First-principles data

Calculations on SrMgO$_2$ (P4/nmm) with DFT-PBEsol yield a unit cell volume (Z = 2) of 108.3 Å³.